Calculated properties

| compound | space group | case | functional | remark | result |
|---|---|---|---|---|---|
| Fe3Co | P4/mmm | - | r2SCAN meta-GGA | - | distance between the nearest iron and cobalt atoms 2.46 Å; shortest Fe–Fe bond length 2.46 Å |
| Ga4SbAs3 | P-43m | (110) surface, ending in Ga2SbAs over Ga2As2, from the bulk band edges | r²SCAN+rVV10 | - | surface ionization potential 4.97 eV |
| Ba$_{2}$AlS$_{4}$ | P$\bar{1}$, No. 2 | - | r²SCAN+rVV10 | - | enthalpy of formation -1.97 eV/atom |
| CsSnBi (10$\bar{1}$0) | P6$_{3}$mc, No. 186 | t$_{film}$ = 7.9 Å | vdW-DF3-opt1 | - | workfunction 3.32 eV |
| BaTm$_{6}$Ge$_{7}$O$_{24}$ | P2$_{1}$/m, No. 11 | - | r2SCAN meta-GGA | - | average electron effective mass 0.45 mₑ |
| Sr in contact with CdTe(110) | - | - | r²SCAN with HSE06 band edges | this method failed a lab check: a barrier's change between two contacts on one III–V crystal; this method failed a lab check: a barrier's change between two nitrides or other such compounds on Si or Ge | n-type Schottky barrier -0.202 eV; p-type Schottky barrier 1.45 eV |
| Sm2SiO4Se | Pbcm | Se 3d5/2 core level | HSE06 hybrid DFT | - | core-level-to-VBM binding energy difference 52.02 eV |
| KBaHI$_{2}$ | P4/nmm, No. 129 | - | r²SCAN+rVV10 | - | ab-plane hole mass 3.1 mₑ; hole effective mass along the c axis 5.2 mₑ |
| Cs$_{2}$Hg$_{3}$I$_{8}$·H$_{2}$O | Cm, No. 8 | - | r²SCAN with spin–orbit coupling | - | hole-band spin splitting 0.00 meV; spin-splitting coefficient α$_{VB}$ 0.06 eV Å; spin splitting Δ$_{CB}$ 15 meV; conduction-band spin-splitting coefficient α 0.31 eV Å |
| MoTcP$_{2}$ | P6$_{3}$/mmc, No. 194 | - | r2SCAN meta-GGA | - | modulus of elasticity in shear 127 GPa; Young's modulus 323 GPa |
| Ca$_{3}$NpO$_{6}$ | R$\bar{3}$, No. 148 | - | r2SCAN meta-GGA | - | average volume per atom 15.1 Å³ per atom |
| half-Heusler NbRuSb | - | - | DFT (PBEsol) | - | lowest zone-centre optic mode frequency (negative when imaginary) 188.6 cm^-1; mean electronic dielectric constant ε$_{∞}$ 22.59; direction-averaged lattice contribution to the thermal conductivity at 300 K 22.48 W m-1 K-1; average lattice thermal conductivity of the isotopically pure crystal at 300 K 23.18 W m-1 K-1; long-wavelength refractive index n$_{∞}$ averaged over polarisation directions 4.752; optical anisotropy Δn (n$_{e}$ − n$_{o}$) 0.000 |
| BaMo$_{3}$Se$_{3}$ | P6$_{3}$/m, No. 176 | - | HSE06 hybrid DFT | - | theoretical VBM–CBM gap 0.00 eV |
| C$_{20}$H$_{11}$Br$_{2}$NO$_{2}$ | P$\bar{1}$, No. 2 | - | r²SCAN+rVV10 | - | mean atoms-in-molecules (AIM) charge on C 0.15 e; mean atoms-in-molecules (AIM) charge on H 0.07 e; mean atoms-in-molecules (AIM) charge on O -1.19 e; mean atoms-in-molecules (AIM) charge on N -1.27 e; mean atoms-in-molecules (AIM) charge on Br -0.06 e |
| Rh$_{2}$Bi (10$\bar{1}$2) | P6$_{3}$/mmc, No. 194 | - | r²SCAN+rVV10 | - | surface energy per unit area 1.17 J/m2 |
| BaMn4Se8 | R-3m | - | HSE06 hybrid DFT | - | theoretical band gap in one spin channel 2.06 eV |